Task: estimate the r2SCAN result for Ti2CSb(11-20) (space group R-3m, No. 166) (4.8 Å thin film).
Answer: mean distance to the nearest neighbour 2.303 Å, distance between the film's outermost nuclei 3.975 Å and shortest distance between two atoms 2.071 Å